Simulation summary

r2SCAN meta-GGA run on ordered Ba0.5Sr0.5AsO3 in Cm finished: average distance from the As site to its 6 nearest neighbors = 2.178 Å